Computed values

| Compound | Space group | Theory | Incompressibility [GPa] |
|---|---|---|---|
| orthorhombic SrAuIn4 | Cmcm, #63 | r2SCAN | 52 |
| rhombohedral FeAl(BO3)2 | R-3, #148 | r2SCAN+U | 211 |
| monoclinic LuAlTa2O8 | P2/m, #10 | MACE-MPA-0 (machine-learned potential) | 197 |
| hexagonal Ti3N | P63/mmc, #194 | r2SCAN | 160 |
| orthorhombic Rb2PtSe2 | Immm, #71 | r2SCAN+rVV10 | 35 |
| tetragonal NbMn3Ni12 | P4/mmm, #123 | r2SCAN | 192 |
| hexagonal CsCrF4 | P-62m, #189 | r2SCAN+U | 36 |
| La2Pd2Si | Immm | r2SCAN | 93 |